DFT results

Calculations on CaNbNO2 (P4mm, no. 99) with DFT-r2SCAN (remark: doubtful: two programs disagree under PBEsol) yield a linear CTE α_avg (300 K) of 4.934 ppm/°C.